Simulation summary

tetragonal Nb5S4 in I4/m, substitutional P on the S site, on 1 of 12 sublattice sites
functional: GFN1-xTB (tight binding)
mean density of states in a window of roughly ±0.4 eV centred on EF: 1.312 states/eV per atom

monoclinic Al2Ca3Zn4 in C2/m
functional: r²SCAN
mean Ca Bader volume: 14.7 Å3
mean Zn Bader volume: 26.9 Å3
mean Al Bader volume: 22.0 Å3

Nb2Ni in I4/mcm
functional: SevenNet-0 (machine-learned potential)
softest optical mode frequency at q = 0 (negative if unstable): 85.72 cm⁻¹

tetragonal La5Li5N12Si4 in P-4b2, Si vacancy
functional: r²SCAN with HSE06 band edges
N_unpaired (q = +2): 0.00
N_unpaired (q = +1): 1
N_unpaired (q = 0): 0.00
N_unpaired (q = -1): 1
N_unpaired (q = -2): 0.00
N_unpaired (q = -4): 0.00

interface between a-Tm2O3 and ML WS2
functional: r²SCAN
remark: a learned potential made the glass; this method failed its lab check
volumetric mass density of the gate dielectric: 8.942 g cm⁻³
ion-clamped dielectric constant of the insulator: 3.737

monoclinic Ba2GaPt in P2_1/m
functional: r²SCAN
E_form: -0.69 eV atom⁻¹

monoclinic BiSe6Sn5 in C2/m
functional: r²SCAN+rVV10
DOS at EF: 0.26 per eV per atom

stannite CuInS4Zn2, (0 0 1) face
functional: r²SCAN+rVV10
surface formation energy: 0.88 J/m^2

hexagonal AgBaBi in P6_3/mmc, hole-type charge carriers
functional: r²SCAN with spin–orbit coupling
remark: The undoped crystal's own electrons and holes change the coefficient by 10 μV/K or more up to 10¹⁹ per cm³ at 300 K, up to 10¹⁹ at 600 K and up to 10²⁰ at 900 K, and the second set's often at heavier doping and lower temperature too. Those values, of which some even have their sign reversed, hang on the overlap, and on giving electrons and holes the same relaxation time. r2SCAN can close a real gap
absolute Seebeck coefficient S(T = 600 K) at doping level N = 1e+18 cm⁻³: -43 μV/K
absolute Seebeck coefficient S(T = 600 K) at doping level N = 1e+19 cm⁻³: -12 μV/K
absolute Seebeck coefficient S(T = 600 K) at doping level N = 1e+20 cm⁻³: 70 μV/K

Rb3LiCr2O8 in P-3m1
functional: r²SCAN
mean Rb Bader volume: 24.0 Å3
mean Li Bader volume: 3.7 Å3
mean Cr Bader volume: 7.0 Å3
mean O Bader volume: 17.1 Å3

monoclinic C2H5LiS in P2_1/c
functional: r²SCAN+rVV10
in-plane electron effective mass: 1.0 mₑ
density of states effective mass for electrons: 0.96 mₑ
electron effective density of states (Nc) at 300 K: 2.4e+19 cm⁻³
gap to the next-higher conduction band: 0.52 eV
hole effective mass mh*: 4.1 mₑ
hole effective mass parallel to the layers: 6.4 mₑ

hexagonal B3Fe2 in P6_3/mmc
functional: r²SCAN
imaginary part of the interband dielectric function at 0.5 eV: 39
imaginary part of the interband dielectric function at 0.75 eV: 23
imaginary part of the interband dielectric function at 1 eV: 15
imaginary part of the interband dielectric function at 1.25 eV: 17
imaginary part of the interband dielectric function at 1.5 eV: 16
imaginary part of the interband dielectric function at 2 eV: 23

triclinic ordered AlSeBr0.25Cl0.25I0.5 in P1
functional: r²SCAN+D3(BJ)
softest optical mode frequency at q = 0 (negative if unstable): 37.61 cm⁻¹

orthorhombic Ag2BiInS4 in Pmn2_1
functional: r²SCAN+rVV10 shifted to the HSE06 gap
long-wavelength refractive index: 2.68
ε∞: 7.18
refractive index n (λ = 589 nm): 3.03
birefringence in the long-wavelength limit: 0.379
Δn at 589 nm: 0.630
photon energy at which the direct absorption coefficient reaches 1 μm⁻¹: 2.30 eV

monoclinic ordered Mg0.25Hg0.75S0.5Te0.5 in Pm, (001) biaxial strain, ε∥ = +1.6%, ε⊥ = 0
functional: r²SCAN
strain energy per atom: 4.618 meV atom⁻¹
direction-averaged in-plane stress σip (positive for tension): 1.490 GPa

orthorhombic Ag2SeSnTe2 in Cmc2_1, (1 1 0) face, terminated by SnTeSe over Ag
functional: r²SCAN+rVV10
outward shift δz of outer Se atoms with respect to mid-slab: 0.20 Å
outward shift δz of outer Te atoms with respect to mid-slab: 0.10 Å
outward shift δz of outer Sn atoms with respect to mid-slab: -0.71 Å

TiNi5 in P63/mmc
functional: PET-OMat-S (machine-learned potential)
E_form: -0.19 eV atom⁻¹

trigonal B4Fe3O12Tb in P3_121
functional: r²SCAN+U shifted to the HSE06 gap
remark: 4f levels left out
photon energy at which the direct absorption coefficient reaches 1 μm⁻¹: 3.85 eV
calculated absorption onset energy minus bandgap: 0.08 eV
photon energy at which the direct absorption coefficient reaches 10 μm⁻¹: 4.13 eV
optical absorption coefficient for vertical transitions at a wavelength of 589 nm: 0.00 per μm
theoretical maximum power conversion efficiency of a 0.5 μm thick solar cell from direct absorption: 0.2 %

orthorhombic BiPd3 in Pmma, (1 0 0) face, thickness t = 7.0 Å
functional: HSE12
remark: doubtful: it includes the strain energy of another functional's geometry
surface formation energy: 0.95 J/m^2

monoclinic Ba4Br3Sb in P2/c
functional: r²SCAN+rVV10
electric field gradient (EFG) Vzz at antimony nuclei: -2.13 ×10²¹ V/m²
Sb quadrupolar asymmetry parameter ηQ: 0.61
magnitude of the Sb quadrupole coupling constant: 28.0 MHz
highest nuclear quadrupole resonance frequency of antimony: 7.89 MHz

BiAl2S4 in P4/nnc, S vacancy
functional: DD-RSH-CAM
E(0/2+) - E_VBM: 2.03 eV
E_CBM - E(0/2+): 1.79 eV
E(-/0) - E_VBM: 2.81 eV
E_CBM - E(-/0): 1.02 eV
E(2-/-) - E_VBM: 3.78 eV
E_CBM - E(2-/-): 0.05 eV

a-B55C6N16H23 (mass density 2.103 g cm⁻³)
functional: r²SCAN with HSE06's shift
remark: a learned potential made the glass; this method failed a lab check: refractive index
n(633 nm): 2.683

TaNb2N3 in P4/mmm
functional: r²SCAN
remark: doubtful: the cell and its end members may not have kept one structure
ΔE_mix vs. Pm-3m NbN and Pm-3m TaN: -4.819 meV atom⁻¹

rhombohedral KLaSTe in R3m
functional: r²SCAN+rVV10
electric field gradient (EFG) Vzz at potassium nuclei: -0.74 ×10²¹ V/m²
K quadrupolar asymmetry parameter ηQ: 0.00
magnitude of the K quadrupole coupling constant: 1.08 MHz
highest nuclear quadrupole resonance frequency of potassium: 0.542 MHz
electric field gradient (EFG) Vzz at lanthanum nuclei: 4.94 ×10²¹ V/m²
La quadrupolar asymmetry parameter ηQ: 0.00

K4Ti4OI12 in Cm
functional: HSE
calculated band gap: 1.78 eV

orthorhombic Ga4Ir5La2 in Fmmm
functional: r²SCAN
mean La Bader volume: 21.1 Å3
mean Ir Bader volume: 22.1 Å3
mean Ga Bader volume: 13.4 Å3

monoclinic BaRh2Si9 in C2/c, Ba vacancy
functional: r²SCAN with HSE06 band edges
E(-/0) - E_VBM: 0.00 eV
E_CBM - E(-/0): 0.34 eV
E(2-/-) - E_VBM: 0.01 eV
E_CBM - E(2-/-): 0.33 eV

rhombohedral F6HgPb in R-3
functional: HSE
calculated band gap: 3.06 eV

trigonal ErGdRb2S4 in P-3m1
functional: r²SCAN+rVV10 shifted to the HSE06 gap
remark: 4f levels left out
photon energy at which the direct absorption coefficient reaches 1 μm⁻¹: 3.68 eV
calculated absorption onset energy minus bandgap: 0.43 eV
photon energy at which the direct absorption coefficient reaches 10 μm⁻¹: 3.90 eV
optical absorption coefficient for vertical transitions at a wavelength of 589 nm: 0.00 per μm
theoretical maximum power conversion efficiency of a 0.5 μm thick solar cell from direct absorption: 1.1 %

tetragonal Ge2O7Sr3 in I4/mmm
functional: r²SCAN
wavenumber of the highest-lying longitudinal polar phonon: 715 cm⁻¹

monoclinic Ag2Au4Mg3 in C2/c
functional: r²SCAN
calculated band gap: 0.00 eV

tetragonal ordered Sn0.5Ge0.5O2 in I4_1md
functional: r²SCAN
remark: signs depend on the cell's orientation
nonlinear optical coefficient d33: -0.21 pm/V
nonlinear optical coefficient d31: 0.06 pm/V